ZnNa2GeS4 (space group #82) was studied in r²SCAN+rVV10, where its volume of the conventional unit cell equals 355.5 Å³, its number of formula units Z equals 2 and its volume per atom equals 22.22 Å³.

Within r²SCAN+rVV10, VSbO5 (space group #11) is found to have a volume of the conventional unit cell of 162.3 Å³ and a number of atoms in the cell of 14.